crystal; space group; case; method; mean outward shift of the defect site's first shell of neighbours [Å]; largest shift of a host atom [Å]
WMoSi4C6; P3m1; neutral C vacancy (site 5 of 6), 48-atom cell; r²SCAN; -0.167; 0.414
InGa₃AsSb₃; R3m; neutral antisite Ga on the In sublattice, supercell of 32 atoms; r²SCAN; -0.118; 0.151